Calculated properties

Compound, Symmetry, System, Functional, Electronic heat capacity coefficient [mJ/(mol K²)]
Ti₈Mo₂NiPt, No. 139, -0.75% biaxial strain in the (100) plane, PBEsol+DMFT, 40.96